First-principles data

compound; symmetry; theory; result
Pd1 S5 Y7; Cmcm, no. 63; r2SCAN meta-GGA; unit-cell volume (Z = 4) 1175 Å³
Cu2 Pt2 Ti1; I4/mmm, no. 139; rev-vdW-DF2; conventional cell volume (Z = 2) 142.3 Å³
TiPtSSe3; Pm; rVV10; "unit-cell volume 129.8 Å³; number of formula units Z 1; volume per atom 21.63 Å³"
Ge7 S5 Se1 Te1; R3m, no. 160; HSE06 hybrid DFT; "cell volume V (hexagonal axes) 932.4 Å³; number of atoms in the cell 42; volume per atom 22.20 Å³"
Au2 Ca1 Mg2; I4/mmm, no. 139; SCAN; "conventional cell volume (Z = 2) 216.3 Å³; volume per atom 21.63 Å³"
Li1 O4 Ti1 V1; Imma, no. 74; r²SCAN+U; "volume of the conventional unit cell 293.2 Å³; number of formula units Z 4"
Cu1 In1 Pt2; P4/mmm, no. 123; DFT (PBE); "cell volume V (Z = 1) 63.47 Å³; volume per atom 15.87 Å³"
Mo1 Se1 Te5 V2; Cm, no. 8; r²SCAN+rVV10; "cell volume V (18 atoms) 452.0 Å³; volume per atom 25.11 Å³"
CoCuAl2; P4/mmm; DFT (PBEsol); unit cell volume (4 atoms) 48.55 Å³
Ga4 Nb1 Ti1 V4; P4/m, no. 83; DFT (PBEsol); "conventional cell volume 145.2 Å³; number of atoms in the cell 10"
SrPdTe; F-43m; rVV10; "unit cell volume 339.3 Å³; number of formula units Z 4"
C1 In1 W2; P6_3/mmc, no. 194; PET-OMat-S (machine-learned potential); "cell volume 119.6 Å³; number of formula units Z 2"
Bi1 Cl2 O2 Y1; P4mm, no. 99; r²SCAN+rVV10; "conventional cell volume 104.8 Å³; number of atoms in the cell 6"
F6 Ga1 Ni1 Pd1; C2/c, no. 15; r²SCAN+U; "volume of the conventional unit cell (Z = 4) 479.9 Å³; volume per atom 13.33 Å³"
NaNbO3; Pm-3m; WC; "volume of the conventional unit cell (5 atoms) 61.75 Å³; volume per atom 12.35 Å³"
B1 Co1 N1 Y1; P4/nmm, no. 129; r2SCAN meta-GGA; unit-cell volume (8 atoms) 89.54 Å³
Ba4Bi2O; I4mm; r²SCAN+rVV10; "unit cell volume 520.1 Å³; number of atoms in the cell 14; volume per atom 37.15 Å³"
barium fluorotitanate; Fm-3m, no. 225; HSEsol; unit-cell volume (32 atoms) 693.3 Å³
Al1 In3 Sc4; Im-3m, no. 229; r2SCAN meta-GGA; "cell volume V 345.6 Å³; number of atoms in the cell 16"
AlTeS; P21/c; r2SCAN meta-GGA; "unit cell volume 280.0 Å³; number of atoms in the cell 12"
tetragonal lead(II) titanate; P4mm, no. 99; r2SCAN meta-GGA; unit cell volume (Z = 1) 66.22 Å³
La2Ru7B8; P42/m; r2SCAN meta-GGA; "cell volume 420.6 Å³; number of atoms in the cell 34"
Pd2 Sn1 Zr1; Fm-3m, no. 225; r²SCAN+D4; "unit cell volume (16 atoms) 284.5 Å³; volume per atom 17.78 Å³"
Al2 Ba1 O6 Ti1; P4/mmm, no. 123; MACE-MPA-0+D3(BJ) (machine-learned potential); "unit cell volume (10 atoms) 104.2 Å³; volume per atom 10.42 Å³"
BaPd2As2; P4/mmm; r2SCAN meta-GGA; "unit cell volume 111.5 Å³; number of atoms in the cell 5"
NaInTe2; I4/mcm; B3LYP; "unit cell volume 552.5 Å³; number of formula units Z 4; volume per atom 34.53 Å³"
NiAu2In; P4/mmm; PET-OMat-S (machine-learned potential); "conventional cell volume 67.52 Å³; number of formula units Z 1; volume per atom 16.88 Å³"
Cl1 Cs2 Hf1 P1; P-6m2, no. 187; DFT (PBEsol); "cell volume V (5 atoms) 192.1 Å³; volume per atom 38.43 Å³"
Hf3 N6 Nb1 Ti2; C2/m, no. 12; optB88-vdW; cell volume (Z = 2) 260.2 Å³
chromous orthosilicate; Fddd, no. 70; r²SCAN+U; cell volume (Z = 8) 615.4 Å³
Br3 H3 Hf3 S1 Te2; Cm, no. 8; rVV10; "unit cell volume 494.1 Å³; number of atoms in the cell 24; volume per atom 20.59 Å³"
Lu15 Mg1 O40 Sb1 Ti7; P1, no. 1; r²SCANh; "cell volume V 881.9 Å³; number of atoms in the cell 64"